- orthorhombic Sc₄S₄TeSe [Imm2]: PBEsol unit cell volume 583.9 Å³, number of formula units Z 2
- tetragonal intermetallic Ca₂FeCdSn₂ [P4/nmm]: r²SCAN cell volume (Z = 2) 304.7 Å³
- rhombohedral GdClF [R3m]: r2SCAN+rVV10 conventional cell volume (hexagonal axes, Z = 3) 183.8 Å³, volume per atom 20.42 Å³
- orthorhombic calcium copper silicide Ca₂CuSi₃ [Fmmm]: r²SCAN conventional cell volume (Z = 8) 969.6 Å³
- orthorhombic scandium indium nitride Sc₃In₂N₅ [Pnma]: r²SCAN volume of the conventional unit cell 510.4 Å³, number of formula units Z 4, volume per atom 12.76 Å³
- monoclinic scandium zirconium nitride ScZr₂₃N₃₂ [Pm]: r²SCAN volume of the conventional unit cell 695.0 Å³, number of formula units Z 1, volume per atom 12.41 Å³
- cubic tin carbide Sn₃C₅ [P4̄3m]: LDA volume of the conventional unit cell 98.64 Å³, number of atoms in the cell 8
- BaPdAgGa [R3m]: LDA volume of the unit cell (hexagonal axes, 12 atoms) 279.8 Å³
- monoclinic copper platinum telluride CuPtTe₄ [P2/m]: r2SCAN+rVV10 volume of the unit cell 146.1 Å³, number of formula units Z 1
- Zr₂CSe MAX phase: PBEsol cell volume V 127.8 Å³, number of formula units Z 2
- cubic HfPo [Fm3̄m]: PBEsol unit cell volume (8 atoms) 210.3 Å³
- orthorhombic CuCdAuSiTe₄ [P222]: HSE06+D3 volume of the conventional unit cell (Z = 1) 240.8 Å³
- SnPbGe2 [Pmm2]: r²SCAN conventional cell volume (Z = 1) 121.2 Å³
- stannite Cu2CdSnSe4 [I-42m]: PBEsol unit-cell volume (16 atoms) 384.0 Å³
- zinc-blende CdS [F-43m]: PBE volume of the conventional unit cell (Z = 4) 209.2 Å³
- cubic tungsten monoboride [Fm3̄m]: r²SCAN volume of the conventional unit cell (8 atoms) 88.24 Å³, volume per atom 11.03 Å³
- monoclinic RbYTe₂O₈ [C2/c]: r²SCAN cell volume V (Z = 4) 639.4 Å³
- tetragonal Zn₄S₂SeTe [P4mm]: SCAN+rVV10 (remark: doubtful: the cell isn't fully relaxed) volume of the conventional unit cell 156.4 Å³, number of formula units Z 1
- orthorhombic magnesium thiogallate [Cccm]: PET-OMat-S (machine-learned potential) unit cell volume (28 atoms) 579.9 Å³
- MgGeSi2O6 [R3]: rev-vdW-DF2 cell volume (hexagonal axes, 30 atoms) 350.0 Å³, volume per atom 11.67 Å³
- hexagonal lutetium scandium silicide Lu₂Sc₂Si₃ [P6̄m2]: PBEsol unit cell volume (7 atoms) 171.2 Å³
- tetragonal potassium tellurate [I4/mmm]: PBEsol cell volume 209.4 Å³, number of formula units Z 2
- tetragonal gallium scandium nitride GaScN₂ [P4/mmm]: SevenNet-l3i5 (machine-learned potential) unit cell volume 43.39 Å³, number of formula units Z 1, volume per atom 10.85 Å³
- tetragonal titanium vanadium arsenide Ti₂VAs₂ [I4/mmm]: r²SCAN unit cell volume (Z = 4) 315.6 Å³
- cubic Laves phase GdRh₂: r²SCAN volume of the conventional unit cell 425.8 Å³, number of atoms in the cell 24
- monoclinic actinium bismuth oxide AcBiO₃ [P2₁/c]: r2SCAN+rVV10 cell volume V (20 atoms) 338.8 Å³
- monoclinic intermetallic IrBi₂ [P2₁/c]: PET-OMat-S (machine-learned potential) unit-cell volume (Z = 4) 309.2 Å³
- tetragonal yttrium nickel antimonide YNi₄Sb₂ [P4₂/mnm]: r²SCAN volume of the unit cell 225.3 Å³, number of atoms in the cell 14
- orthorhombic silicon diselenide [Ibam]: PBE+D3(BJ) unit cell volume 323.6 Å³, number of formula units Z 4
- tetragonal KGeCl₅ [P4/m]: r2SCAN+rVV10 unit cell volume 197.3 Å³, number of formula units Z 1
- manganese orthosilicate olivine: HSE06 volume of the unit cell (Z = 4) 325.1 Å³
- orthorhombic TiP₂Se₂S₄ [Fdd2]: r2SCAN+rVV10 volume of the unit cell 1859 Å³, number of atoms in the cell 72, volume per atom 25.82 Å³